Simulation summary

Crystal & Space group & System & Method & Result \\
\hline
Tb$_2$S$_3$ (diterbium trisulfide) & Pnma & Hf on the Tb site, 4c site (0.01, 0.25, 0.19), most favorable growth conditions for this defect & r2SCAN with HSE06 band edges & formation energy with Fermi level in mid gap -0.68 eV \\
Co2Sn5 & C2/c & - & r²SCAN & mean Bader charge (Co) -0.49 e; mean Bader charge (Sn) 0.19 e \\
Mo$_3$ZrS$_8$ & Imm2 & +2% (010) biaxial strain & r2SCAN+rVV10 & theoretical band gap 0.00 eV \\
GeTeS & P2$_1$/c & - & HSE & theoretical band gap 1.87 eV \\
(001)-oriented C$_{12}$H$_{24}$MgO$_2$ surface & P-1 & terminated by H over H$_2$C & r2SCAN+rVV10 & surface energy 0.58 J/m2 \\
CsPuHCl6 & P1 & - & r2SCAN+rVV10 & sizes of spin moments (with spin-orbit coupling, Pu) 3.63 μB; net spin moment (with spin-orbit coupling) 3.85 μB per formula unit \\
orthorhombic lanthanum disulphide & - & - & r²SCAN & elastic constant (C11) 132 GPa; elastic constant (C12) 41.4 GPa; elastic constant (C13) 37.6 GPa; elastic constant (C22) 145 GPa; elastic constant (C23) 47.1 GPa; elastic constant (C33) 116 GPa \\
Sr$_3$Ba$_3$As$_4$P$_2$ & P-62m & - & r2SCAN+rVV10 & electron mass (in the ab plane) 0.93 m_e; electron mass (along c) 0.087 m_e \\